Mg2ZrRh4Ge (P4/mmm)
functional: r2SCAN
shear modulus of elasticity: 68.7 GPa
Young's modulus (Y): 182 GPa
Poisson's ratio (μ): 0.32
D_calc: 8.65 g/cm³
bulk modulus under hydrostatic loading: 171 GPa
Ranganathan–Ostoja-Starzewski anisotropy index: 0.49

Cu2MgSnTe4 (I-42m)
functional: r2SCAN+rVV10
ratio of bulk to shear moduli (K/G): 2.58
speed of sound (longitudinal): 3.72 km/s
transverse speed of sound: 1.88 km/s
average speed of sound: 2.11 km/s
characteristic Debye temperature Θ: 203 K
minimum lattice thermal conductivity κ_min: 0.44 W/(m·K)

CePdI6 (P-31m)
functional: r2SCAN+rVV10
energy above the hull (EAH): 86 meV per atom
atomization energy per atom: 3.04 eV atom⁻¹
D_calc: 5.34 g/cm³
SOC-corrected formation energy: -0.848 eV atom⁻¹

K4Mg4As2BiSb (I4mm)
functional: PET-OMat-S (machine-learned potential)
V/N: 30.6 A^3/atom